Calculations on Co₂C [Pnnm, #58] with PBEsol+DMFT yield a largest lasting moment of a d shell in the paramagnet of 0.221 μB, a largest instantaneous moment of a d shell of 1.450 μB and a mass enhancement of the quasiparticles of 1.512.

With r²SCAN+U, we obtain for Sr₂YGaCr₂O₇ [Ima2, #46] a spontaneous polarisation of 25.3 μC/cm², a switching barrier upper bound of 47.9 meV/atom, a polar well depth upper bound of 47.9 meV/atom, an ideal switching field upper bound of 35.6 MV/cm and a non-polar reference's energy above the crystal of 47.9 meV/atom.

With r²SCAN+rVV10 shifted to the HSE06 gap, we obtain for C₂₆H₃₂Cl₂N₄NiO₂ [P1̄, #2] an onset of direct absorption at 1 per μm of 4.34 eV, a computed onset above band gap of 0.37 eV, an onset of direct absorption at 10 per μm of 5.10 eV, a direct absorption at 589 nm of 0.00 per μm and an efficiency of an ideal solar cell 0.5 μm thick by direct absorption of 0.0 %.

Calculations on V₃Fe₂Al₂ [R3̄m, #166] with DFT (r2SCAN) yield a log moment slope with log volume of 5.33 and a hydrostatic bulk modulus of 101 GPa.

Calculations on Zr₅Cu₄Zn [P4/mmm, #123] with DFT (r2SCAN) yield a field gradient Vzz (Zn) of -0.11 ×10²¹ V/m², a field gradient's asymmetry (Zn) of 0.00, a quadrupole coupling size (Zn) of 0.311 MHz and a highest NQR line (Zn) of 0.093 MHz.

Calculations on AuSb2Xe2F12 [P-1] with r²SCAN+rVV10 yield a sizes of spin moments (with spin-orbit coupling, Au) of 0.48 μB.

With DFT (r2SCAN), we obtain for Au3Ge [Pmm2] an interband ε2 (3 eV) of 11 and an interband ε2 (5 eV) of 6.0.

With HSEsol, we obtain for perovskite BaZrS₃ [Pnma, #62] (remark: of the electrons alone, at long wavelengths) a refractive index of 2.80 and a birefringence of 0.0240.

With DFT (r2SCAN), we obtain for SrAg₅In₇ [Imm2, #44] a field gradient Vzz (Sr) of -0.55 ×10²¹ V/m², a field gradient's asymmetry (Sr) of 0.81, a quadrupole coupling size (Sr) of 4.05 MHz and a highest NQR line (Sr) of 0.638 MHz.

With r²SCAN+rVV10 with HSE06 band edges, we obtain for I-42d CuInTe2(110) on F-43m AgI(110) (remark: not checked against measurements) a valence offset (film less substrate) of 0.84 eV and a conduction offset (film less substrate) of -0.61 eV.

With hybrid DFT (HSE06), we obtain for MgInGaTe₄ [I4̄, #82] a computed least direct gap of 2.21 eV.

Calculations on Pt₃As₂ [Ibam, #72] with DFT (r2SCAN) yield a states at the Fermi level per eV per atom of its element (Pt 5d) of 0.23, a states at the Fermi level per eV per atom of its element (As 4s) of 0.034 and a states at the Fermi level per eV per atom of its element (As 4p) of 0.22.